Electrons in BaPd2S4 (P21/m) was studied in HSE06 with spin–orbit coupling, where its highest power factor over relaxation time (300 K) equals 4.4 ×10¹⁰ W/(m K² s), its highest power factor over relaxation time (600 K) equals 12 ×10¹⁰ W/(m K² s) and its highest power factor over relaxation time (900 K) equals 19 ×10¹⁰ W/(m K² s).